DFT results

Compound  Space group  Method  PBEsol high-frequency dielectric constant  measured
perovskite rubidium trifluoromanganate  Pm-3m  PBEsol, on the structure from r2SCAN  2.77  electronic permittivity = 2.1 (300 K, infrared reflectivity)
RbLiHfSe3  Cmcm  PBEsol, on the structure from r2SCAN  7.31  -